1. Co3Si (P63/mmc, no. 194): DFT-r2SCAN formation enthalpy -0.14 eV per atom
2. PdRuLa2 (Amm2, no. 38): DFT-r2SCAN formation enthalpy -0.52 eV per atom
3. NpPbNa2Br8 (P2/m, no. 10): r2SCAN+U formation enthalpy -1.52 eV per atom
4. GaAuSe2 (I-42m, no. 121): DFT-r2SCAN formation enthalpy -0.42 eV per atom
5. GaAlZn2Y (Pma2, no. 28), (2,2) superlattice: DFT-r2SCAN formation enthalpy -0.47 eV per atom
6. KZn4(BO3)3 (P2/c): DFT-r2SCAN formation enthalpy -2.13 eV per atom
7. MgTi2In3 (P4/mmm): DFT-r2SCAN formation enthalpy -0.18 eV per atom
8. ordered Cd0.25Hg0.75Se (P-43m, no. 215): DFT-PBEsol formation enthalpy -0.29 eV per atom